First-principles data

[r2SCAN meta-GGA] calcium metagermanate perovskite (Pnma, no. 62): highest LO frequency of the IR-active modes = 763 cm^-1
[r2SCAN meta-GGA] Ag2Ga2GeO6 (C2/m, no. 12): highest LO frequency of the IR-active modes = 705 cm^-1